Simulation summary

formula & space group & system & method & remark & defect formation energy with E$_{F}$ halfway between the VBM and CBM [eV] \\
\hline
AgMg2InS4 & I-42m & Ce on Ag's site, in the growth that favours it most & r2SCAN with HSE06 band edges & further charges may be stable & 2.26 \\
Sr$_{2}$CrN$_{3}$ & P$\bar{1}$, triclinic & interstitial H, optimal growth conditions for forming the defect & r2SCAN with HSE06 band edges & - & 1.10 \\